Computed values

DFT-r2SCAN run on Mg2RhAu in Fm-3m, no. 225, recoil-free γ-ray resonance absorption by gold-197 finished: Au quadrupole splitting = 0.00 mm/s